When holes in Ca2Sb2O7 in Fd-3m is calculated with HSE06+SOC, the maximum S²σ/τ at 300 K is 21 ×10¹⁰ W/(m K² s), the maximum S²σ/τ at 600 K is 30 ×10¹⁰ W/(m K² s) and the maximum S²σ/τ at 900 K is 30 ×10¹⁰ W/(m K² s).

We ran HSE06+SOC on holes in CsSb2S4 in P-1 and found that its maximum S²σ/τ at 300 K is 8.6 ×10¹⁰ W/(m K² s) and its maximum S²σ/τ at 600 K is 18 ×10¹⁰ W/(m K² s).

When valence-band holes in orthorhombic germanium monosulfide is calculated with HSE06+SOC, the maximum S²σ/τ at 300 K is 13 ×10¹⁰ W/(m K² s), the maximum S²σ/τ at 600 K is 39 ×10¹⁰ W/(m K² s) and the maximum S²σ/τ at 900 K is 64 ×10¹⁰ W/(m K² s).

When valence-band holes in AgGa2AsSe2 in I-4m2 is calculated with r2SCAN+SOC (remark: The undoped crystal's own electrons and holes change the coefficient by 10 μV/K or more up to 10¹⁹ per cm³ at 600 K and up to 10¹⁹ at 900 K, and the second set's often at heavier doping and lower temperature too. Those values, of which some even have their sign reversed, hang on the gap, and on giving electrons and holes the same relaxation time. r2SCAN usually makes a gap too narrow. HSE06 gives these bands a gap of 0.84 eV), the maximum S²σ/τ at 300 K is 9.8 ×10¹⁰ W/(m K² s), the maximum S²σ/τ at 600 K is 33 ×10¹⁰ W/(m K² s) and the maximum S²σ/τ at 900 K is 53 ×10¹⁰ W/(m K² s).

We ran r2SCAN+SOC on CB electrons in Zn2TaN3 in Cmc2_1 and found that its maximum S²σ/τ at 300 K is 5.8 ×10¹⁰ W/(m K² s), its maximum S²σ/τ at 600 K is 18 ×10¹⁰ W/(m K² s) and its maximum S²σ/τ at 900 K is 33 ×10¹⁰ W/(m K² s).

When valence-band holes in stannite Cu2HgSiTe4 in I-42m is calculated with HSE06+SOC, the (S²σ/τ)_max at T = 600 K subject to abs(S) ≥ 100 μV/K is 16 ×10¹⁰ W/(m K² s) and the (S²σ/τ)_max at T = 900 K subject to abs(S) ≥ 100 μV/K is 37 ×10¹⁰ W/(m K² s).

When CB electrons in rock-salt strontium sulfide is calculated with HSE06+SOC, the maximum S²σ/τ at 300 K is 10 ×10¹⁰ W/(m K² s), the maximum S²σ/τ at 600 K is 29 ×10¹⁰ W/(m K² s) and the maximum S²σ/τ at 900 K is 51 ×10¹⁰ W/(m K² s).

When valence-band holes in BiTeS in C2/m is calculated with r2SCAN+SOC (remark: The undoped crystal's own electrons and holes change the coefficient by 10 μV/K or more up to 10²⁰ per cm³ at 300 K, up to 10²⁰ at 600 K and up to 10²¹ at 900 K, and the second set's often at heavier doping and lower temperature too. Those values, of which some even have their sign reversed, hang on the overlap, and on giving electrons and holes the same relaxation time. r2SCAN can close a real gap. HSE06 gives these bands no gap), the maximum S²σ/τ at 300 K is 2.0 ×10¹⁰ W/(m K² s), the maximum S²σ/τ at 600 K is 4.8 ×10¹⁰ W/(m K² s) and the maximum S²σ/τ at 900 K is 5.3 ×10¹⁰ W/(m K² s).

When valence-band holes in Zn2Sn2As3P in C2 is calculated with r2SCAN+SOC (remark: The undoped crystal's own electrons and holes change the coefficient by 10 μV/K or more up to 10¹⁸ per cm³ at 600 K and up to 10¹⁹ at 900 K, and the second set's often at heavier doping and lower temperature too. Those values hang on the gap, and on giving electrons and holes the same relaxation time. r2SCAN usually makes a gap too narrow. HSE06 gives these bands a gap of 0.95 eV), the (S²σ/τ)_max at T = 300 K subject to abs(S) ≥ 100 μV/K is 7.1 ×10¹⁰ W/(m K² s) and the (S²σ/τ)_max at T = 600 K subject to abs(S) ≥ 100 μV/K is 32 ×10¹⁰ W/(m K² s).

When CB electrons in alpha-calcium zinc phosphate is calculated with r2SCAN+SOC, the maximum S²σ/τ at 300 K is 3.0 ×10¹⁰ W/(m K² s), the maximum S²σ/τ at 600 K is 8.2 ×10¹⁰ W/(m K² s) and the maximum S²σ/τ at 900 K is 15 ×10¹⁰ W/(m K² s).

We ran HSE06+SOC on holes in Sr2LaBiO6 in R-3 and found that its maximum S²σ/τ at 300 K is 30 ×10¹⁰ W/(m K² s), its maximum S²σ/τ at 600 K is 53 ×10¹⁰ W/(m K² s) and its maximum S²σ/τ at 900 K is 59 ×10¹⁰ W/(m K² s).

When CB electrons in Ge4SeS3 in Pm is calculated with HSE06+SOC, the maximum S²σ/τ at 300 K is 6.9 ×10¹⁰ W/(m K² s), the maximum S²σ/τ at 600 K is 22 ×10¹⁰ W/(m K² s) and the maximum S²σ/τ at 900 K is 46 ×10¹⁰ W/(m K² s).

We ran r2SCAN+SOC on valence-band holes in half-Heusler ThNiSn (remark: The undoped crystal's own electrons and holes change the coefficient by 10 μV/K or more up to 10¹⁹ per cm³ at 300 K, up to 10²⁰ at 600 K and up to 10²⁰ at 900 K, and the second set's often at heavier doping and lower temperature too. Those values, of which some even have their sign reversed, hang on the gap, and on giving electrons and holes the same relaxation time. HSE06 gives these bands a gap of 0.20 eV) and found that its (S²σ/τ)_max at T = 300 K subject to abs(S) ≥ 100 μV/K is 15 ×10¹⁰ W/(m K² s).

We ran HSE06+SOC on CB electrons in BaSr2S3 in P-3m1 and found that its maximum S²σ/τ at 300 K is 10 ×10¹⁰ W/(m K² s), its maximum S²σ/τ at 600 K is 28 ×10¹⁰ W/(m K² s) and its maximum S²σ/τ at 900 K is 49 ×10¹⁰ W/(m K² s).

We ran r2SCAN+SOC on valence-band holes in Ba2ZrSnO6 in Fm-3m and found that its maximum S²σ/τ at 300 K is 35 ×10¹⁰ W/(m K² s), its maximum S²σ/τ at 600 K is 61 ×10¹⁰ W/(m K² s) and its maximum S²σ/τ at 900 K is 73 ×10¹⁰ W/(m K² s).

When electrons in DyAl3(BO3)4 in R32 is calculated with HSE06 hybrid DFT, the maximum S²σ/τ at 300 K is 13 ×10¹⁰ W/(m K² s), the maximum S²σ/τ at 600 K is 20 ×10¹⁰ W/(m K² s) and the maximum S²σ/τ at 900 K is 19 ×10¹⁰ W/(m K² s).

When holes in Ag2CuPO4 in P1 is calculated with HSE06+SOC, the maximum S²σ/τ at 300 K is 11 ×10¹⁰ W/(m K² s), the maximum S²σ/τ at 600 K is 23 ×10¹⁰ W/(m K² s) and the maximum S²σ/τ at 900 K is 29 ×10¹⁰ W/(m K² s).

We ran HSE06+SOC on CB electrons in rock-salt gallium nitride in Fm-3m and found that its maximum S²σ/τ at 300 K is 6.8 ×10¹⁰ W/(m K² s), its maximum S²σ/τ at 600 K is 19 ×10¹⁰ W/(m K² s) and its maximum S²σ/τ at 900 K is 34 ×10¹⁰ W/(m K² s).

When valence-band holes in Ca3B2S6 in C2/c is calculated with r2SCAN+SOC, the maximum S²σ/τ at 300 K is 17 ×10¹⁰ W/(m K² s), the maximum S²σ/τ at 600 K is 28 ×10¹⁰ W/(m K² s) and the maximum S²σ/τ at 900 K is 37 ×10¹⁰ W/(m K² s).

When valence-band holes in Cs2TlBiF6 in Fm-3m is calculated with HSE06+SOC, the maximum S²σ/τ at 300 K is 2.5 ×10¹⁰ W/(m K² s), the maximum S²σ/τ at 600 K is 6.8 ×10¹⁰ W/(m K² s) and the maximum S²σ/τ at 900 K is 12 ×10¹⁰ W/(m K² s).

We ran HSE06+SOC on CB electrons in NbFeSb (niobium iron antimonide) in F-43m and found that its maximum S²σ/τ at 300 K is 7.7 ×10¹⁰ W/(m K² s), its maximum S²σ/τ at 600 K is 21 ×10¹⁰ W/(m K² s) and its maximum S²σ/τ at 900 K is 42 ×10¹⁰ W/(m K² s).

We ran HSE06+SOC on valence-band holes in La2O2Se (lanthanum oxyselenide) in P-3m1 and found that its maximum S²σ/τ at 300 K is 5.1 ×10¹⁰ W/(m K² s), its maximum S²σ/τ at 600 K is 13 ×10¹⁰ W/(m K² s) and its maximum S²σ/τ at 900 K is 25 ×10¹⁰ W/(m K² s).

When electrons in K3Y(BO3)2 in Pnnm is calculated with HSE06+SOC, the maximum S²σ/τ at 300 K is 3.2 ×10¹⁰ W/(m K² s), the maximum S²σ/τ at 600 K is 8.9 ×10¹⁰ W/(m K² s) and the maximum S²σ/τ at 900 K is 16 ×10¹⁰ W/(m K² s).

When valence-band holes in hexagonal Rb3Bi is calculated with r2SCAN+SOC (remark: The undoped crystal's own electrons and holes change the coefficient by 10 μV/K or more up to 10²⁰ per cm³ at 300 K, up to 10²¹ at 600 K and up to 10²¹ at 900 K, and the second set's often at heavier doping and lower temperature too. Those values, of which some even have their sign reversed, hang on the overlap, and on giving electrons and holes the same relaxation time. r2SCAN can close a real gap. HSE06 gives these bands no gap), the maximum S²σ/τ at 300 K is 14 ×10¹⁰ W/(m K² s), the maximum S²σ/τ at 600 K is 10 ×10¹⁰ W/(m K² s) and the maximum S²σ/τ at 900 K is 3.4 ×10¹⁰ W/(m K² s).